Calculated properties

When Sb2TeS2 (R3m) is calculated with DFT-HSE06, the calculated band gap is 0.87 eV. When monoclinic Tl2OsBr4Cl2 (C2/m) is calculated with DFT-HSE06, the calculated band gap is 1.34 eV. When triclinic C22H26CdN8O6 (P-1) is calculated with DFT-HSE06, the calculated band gap is 4.45 eV. When δ-tungsten mononitride is calculated with DFT-HSE06, the calculated band gap is 0.00 eV. When orthorhombic scandium titanium nitride ScTi2N (Cmmm) is calculated with DFT-r2SCAN, the calculated band gap is 0.00 eV. When orthorhombic ordered InTe0.5S0.5 (Ima2) (under biaxial strain of +1.2% in the (001) plane) is calculated with r2SCAN+rVV10, the calculated band gap is 0.24 eV. We ran DFT-HSE06 on NiRhCo8 (P4/m) and found that its calculated band gap is 0.00 eV. We ran DFT-HSE06 on BaSr2FeO5 (Immm) (spins ferromagnetic) and found that its calculated band gap is 0.00 eV.